r2SCAN+rVV10 gives rhombohedral Na₂TeBr₆ in R3̄, rhombohedral an average Bader volume per Na atom of 9.5 Å3, an average Bader volume per Te atom of 19.7 Å3 and an average Bader volume per Br atom of 39.1 Å3.